Calculated properties

Task: estimate the r2SCAN with spin–orbit coupling result for electrons in the conduction band of Mg₂Si₅N₈ (Cc, #9).
Answer: Seebeck coefficient at 900 K (doping 1e+18 per cm³) -531 μV/K, Seebeck coefficient at 900 K (doping 1e+19 per cm³) -334 μV/K and Seebeck coefficient at 900 K (doping 1e+20 per cm³) -154 μV/K

Q: What does r2SCAN with spin–orbit coupling give for positive charge carriers (holes) in silver magnesium gallium telluride (AgMgGaTe₃) (Cm, #8) (remark: The undoped crystal's own electrons and holes change the coefficient by 10 μV/K or more up to 10¹⁸ per cm³ at 600 K and up to 10¹⁹ at 900 K, and the second set's often at heavier doping and lower temperature too. Those values, of which some even have their sign reversed, hang on the gap, and on giving electrons and holes the same relaxation time. r2SCAN usually makes a gap too narrow. HSE06 gives these bands a gap of 0.97 eV)?
A: The Seebeck coefficient at 900 K (doping 1e+18 per cm³) is -54 μV/K, the Seebeck coefficient at 900 K (doping 1e+19 per cm³) is 344 μV/K, the Seebeck coefficient at 900 K (doping 1e+20 per cm³) is 247 μV/K and the Seebeck coefficient at 900 K (doping 1e+21 per cm³) is 74 μV/K.